DFT results

[HSE06] MgZnSe2 [Pmn21], Co on Mg's site: (0/-) charge transition level above the VBM = 2.91 eV, (0/-) charge transition level below the CBM = 0.10 eV
[HSE06] BaHfF6 [No. 67], sulfur replacing fluorine, on the 8m position with fractional coordinates 0, 0.07, 0.16 (remark: further charges may be stable): (3+/+) charge transition level above the VBM = 3.54 eV, (3+/+) charge transition level below the CBM = 5.98 eV, (+/0) charge transition level above the VBM = 4.29 eV, (+/0) charge transition level below the CBM = 5.24 eV, (0/-) charge transition level above the VBM = 4.61 eV, (0/-) charge transition level below the CBM = 4.91 eV
[HSE06] cubic ZnS, phosphorus replacing sulfur: (+/0) charge transition level above the VBM = 0.52 eV, (+/0) charge transition level below the CBM = 2.85 eV, (0/-) charge transition level above the VBM = 0.90 eV, (0/-) charge transition level below the CBM = 2.47 eV [experimental value: ZnS (phase not stated): defect level above the valence band 550 meV (for P, acceptor)]
[r2SCAN with HSE06 band edges] Zn7P10 [Fdd2], P vacancy, site 16b at 0.04 0.44 0.86 (remark: further charges may be stable): (+/-) charge transition level above the VBM = 0.93 eV, (+/-) charge transition level below the CBM = 1.18 eV
[PBE0] baddeleyite-type HfO2, defect pair of fluorine replacing oxygen and lanthanum replacing hafnium (remark: the host may rearrange around F_O–La_Hf(+2)): (2+/+) charge transition level above the VBM = 0.61 eV
[DD-RSH-CAM] aktashite (Cu6Hg3As4S12), lanthanum replacing mercury: (+/-) charge transition level above the VBM = 1.36 eV, (+/-) charge transition level below the CBM = 0.15 eV
[HSE06] NaErS2 [No. 166], sulfur vacancy (remark: further charges may be stable; 4f levels left out): (2+/+) charge transition level above the VBM = 2.00 eV, (2+/+) charge transition level below the CBM = 1.25 eV, (+/0) charge transition level above the VBM = 2.78 eV, (+/0) charge transition level below the CBM = 0.48 eV
[HSE06] double perovskite Ba2InSbO6, fluorine replacing oxygen: (+/0) charge transition level above the VBM = 2.62 eV, (+/0) charge transition level below the CBM = 0.00 eV
[r2SCAN with HSE06 band edges] Ag2GeS3 [Cmc21], interstitial H: (+/-) charge transition level above the VBM = 1.23 eV, (+/-) charge transition level below the CBM = 0.40 eV
[HSE06] glassy Ta28.57O71.43, zirconium replacing tantalum, site-to-site average (remark: this method failed its lab check; a learned potential made the glass; the carrier often lies away from the defect): (-/2-) charge transition level above the VBM = 4.71 eV, (-/2-) charge transition level below the CBM = 0.18 eV
[HSE06] orthorhombic perovskite KCaF3, interstitial hydrogen atom: (+/-) charge transition level above the VBM = 6.31 eV, (+/-) charge transition level below the CBM = 2.66 eV
[HSE06] In2Te2Se [No. 9], tin replacing indium, on the 4a site, fractional coordinates 0.05, 0.26, 0.51: (+/0) charge transition level above the VBM = 1.28 eV, (+/0) charge transition level below the CBM = 0.41 eV, (0/-) charge transition level above the VBM = 1.35 eV, (0/-) charge transition level below the CBM = 0.33 eV
[HSE06] K2NiF4-type Sr2TiO4, aluminum replacing titanium (remark: further charges may be stable): (+/0) charge transition level above the VBM = 0.24 eV, (+/0) charge transition level below the CBM = 3.28 eV, (0/-) charge transition level above the VBM = 0.57 eV, (0/-) charge transition level below the CBM = 2.95 eV
[r2SCAN with HSE06 band edges] NdB3O6 [No. 15], zirconium replacing neodymium (remark: 4f levels left out): (+/0) charge transition level above the VBM = 4.71 eV, (+/0) charge transition level below the CBM = 2.67 eV, (0/-) charge transition level above the VBM = 5.75 eV, (0/-) charge transition level below the CBM = 1.63 eV, (-/2-) charge transition level above the VBM = 5.89 eV, (-/2-) charge transition level below the CBM = 1.49 eV
[DD-RSH-CAM] Mg3Nb2O8 [No. 64], niobium self-interstitial: (5+/4+) charge transition level above the VBM = 3.52 eV, (5+/4+) charge transition level below the CBM = 4.43 eV, (+/0) charge transition level above the VBM = 6.09 eV, (+/0) charge transition level below the CBM = 1.86 eV, (2-/3-) charge transition level above the VBM = 7.11 eV, (2-/3-) charge transition level below the CBM = 0.84 eV
[r2SCAN with HSE06 band edges] CaZnOS [No. 186], zinc vacancy: (4+/3+) charge transition level above the VBM = 0.07 eV, (4+/3+) charge transition level below the CBM = 3.97 eV, (3+/2+) charge transition level above the VBM = 0.30 eV, (3+/2+) charge transition level below the CBM = 3.74 eV, (2+/0) charge transition level above the VBM = 0.78 eV, (2+/0) charge transition level below the CBM = 3.27 eV